Calculated properties

Compound  Symmetry  Theory  Remark  Result
caesium azide (CsN3)  C2/m, monoclinic  r²SCAN  -  magnetic moment 0.00 μB/formula unit
MnFePtNi  Pmmm  GGA-PBE  not the ground state  magnetic moment per formula unit 5.54 μB
Cd3Cu2MgO6  P31m, trigonal  r2SCAN+rVV10  another spin order may be lower  magnetic moment per formula unit 2.01 μB
MnPbSc  Pnma, orthorhombic  r²SCAN  -  magnetic moment per formula unit 0.00 μB
Ge3Pt4TiY2  P-4m2, tetragonal  r²SCAN  -  net moment per formula unit 0.77 μB
BaPdPt2  Cm  r²SCAN  -  magnetic moment 0.00 μB/formula unit
bowieite (dirhodium trisulfide)  -  r²SCAN  -  net moment 0.00 μB/formula unit
Li10Cu2BN5  R-3m  r²SCAN  -  magnetic moment 0.00 μB per formula unit